Computed values

[r2SCAN with HSE06 band edges] SrGaAlS₄ (P4/nbm), N substitutional on S (remark: further charges may be stable): number of unpaired electrons in the +2 charge state = 1, number of unpaired electrons in the 0 charge state = 1, number of unpaired electrons in the -1 charge state = 0.00
[r²SCAN] NiRh3Ga (Cmcm): magnetic moment per atom = 0.25 μ_B/atom